Mn3FeSb4 [Cmce] / r²SCAN / unit-cell volume (32 atoms) 671.4 Å³
BaSrCuAs2 [Cmc2_1] / rev-vdW-DF2 / unit-cell volume 564.4 Å³ / number of atoms in the cell 20
Sb2SeS2 [Cm] / r²SCAN+rVV10 / unit-cell volume (10 atoms) 294.0 Å³
YbHgSn [P6_3mc] / r²SCAN / unit-cell volume (6 atoms) 154.3 Å³
MgAl [R-3m] / PBE / unit-cell volume (hexagonal axes, Z = 3) 116.9 Å³ / volume per atom 19.48 Å³
Y5AuIn4 [P4/mmm] / r²SCAN / unit-cell volume 258.4 Å³ / number of atoms in the cell 10
Fe4Ni [C2/m] / PBEsol / unit-cell volume (Z = 2) 109.4 Å³
Ga3AlNAs3 [Pmm2] / PBEsol0 / unit-cell volume 151.8 Å³ / number of formula units Z 1 / volume per atom 18.97 Å³
AgCu4NiBi2 [Pm] / PET-OMat-S (machine-learned potential) / unit-cell volume 134.7 Å³ / number of atoms in the cell 8 / volume per atom 16.84 Å³
LaY3Ag2 [P4/mmm] / HSE06 / unit-cell volume 169.6 Å³ / number of atoms in the cell 6
Al5N2P2As [R3m] / r²SCAN / unit-cell volume (hexagonal axes, 30 atoms) 497.2 Å³
Sn5GeAs6 [Cm] / optB88-vdW / unit-cell volume (Z = 2) 693.1 Å³
Hf2ScN [P6_3/mmc] / r²SCAN+SOC / unit-cell volume (8 atoms) 141.0 Å³
NaLiRaSnSe4 [I-4] / PET-MAD-S 1.6 (machine-learned potential) / unit-cell volume 478.7 Å³ / number of atoms in the cell 16
Fe9Co2Ni [P4/mmm] / MEAM (force field) / unit-cell volume (Z = 1) 139.7 Å³
SrLaVO4 [Cmmm] / r²SCAN / unit-cell volume (Z = 4) 378.4 Å³